Calculated properties

DFT (r2SCAN) predicts that Cu2MgSiSeS3 [Cm] has a high-frequency dielectric constant ε∞ (r2SCAN) of 6.32.
DFT (r2SCAN) predicts that MgHg4S5 [I-4] has a high-frequency dielectric constant ε∞ (r2SCAN) of 7.72.
DFT (r2SCAN) gives triclinic SnCa2S4 [P-1, No. 2] a high-frequency dielectric constant ε∞ (r2SCAN) of 8.32.
DFT (r2SCAN) predicts that monoclinic PdAgRbSe2 [P21/m, No. 11] has a high-frequency dielectric constant ε∞ (r2SCAN) of 9.07.